Simulation summary

MoN(11-20) [P6_3mc]/LiNbO2(0001) [P6_3/mmc] / r²SCAN+rVV10 / minimum distance across the interface d_min: 2.14 Å / interface dipole barrier: 2.72 eV